Within r2SCAN+rVV10, monoclinic AsSBr (No. 14) is found to have a vibrational entropy S<sub>vib</sub> at T = 50 K of 19.5 J/(mol K), a vibrational entropy S<sub>vib</sub> at T = 100 K of 45.9 J/(mol K), a vibrational entropy S<sub>vib</sub> at T = 200 K of 85.5 J/(mol K), a vibrational entropy S<sub>vib</sub> at T = 298 K of 112.2 J/(mol K), a vibrational entropy S<sub>vib</sub> at T = 600 K of 162.6 J/(mol K) and a vibrational entropy S<sub>vib</sub> at T = 1000 K of 200.1 J/(mol K). amorphous Ba–Al–Si–B–O–N (17.8 at.% Ba, 15.1 at.% Al, 8.2 at.% Si, 4.6 at.% B, 35.9 at.% O and 18.5 at.% N) was studied in r2SCAN+rVV10 (remark: a learned potential made the glass), where its vibrational entropy at room temperature equals 2.44 k_B per atom and its zero-point energy equals 80.6 meV per atom.